Calculated properties

monoclinic ScSb3Te6 (P21/c) | r2SCAN+rVV10 | magnetic moment: 0.00 μB per formula unit
hexagonal VAu3 (P63/mmc) | hybrid DFT (HSE06) | magnetic moment: 0.00 μB per formula unit
MgGaH5 (Pnma) | r2SCAN+rVV10 | magnetic moment: 0.00 μB per formula unit
La3Ni8Si6 (Fmmm) | DFT (PBE) | magnetic moment: 0.00 μB per formula unit
cubic KBa3Hg2Sb2O12 (Pn-3m) | r2SCAN+rVV10 | magnetic moment: 0.00 μB per formula unit
trigonal Pt3Ir2Co5 (P3m1) | TM (remark: another spin order may be lower) | magnetic moment: 10.52 μB per formula unit
hexagonal Ti3GeC2 (P63/mmc) | DFT-LDA | magnetic moment: 0.00 μB per formula unit
Heusler HfCo2Ga | AM05 (remark: other calculations of this phase find no net moment) | magnetic moment: 0.94 μB per formula unit
trigonal MnVP2 (P-3m1) | DFT-LDA (remark: other calculations of this phase find no net moment) | magnetic moment: 1.33 μB per formula unit
tetragonal Mg3BeS4 (I-42m) | DFT (r2SCAN) | magnetic moment: 0.00 μB per formula unit
rhombohedral CuGeAsS (R3m) | DFT (r2SCAN) | magnetic moment: 0.00 μB per formula unit
tetragonal Ba2SrMnS4O2 (I4/mmm) | DFT (r2SCAN) (remark: another spin order may be lower) | magnetic moment: 1.15 μB per formula unit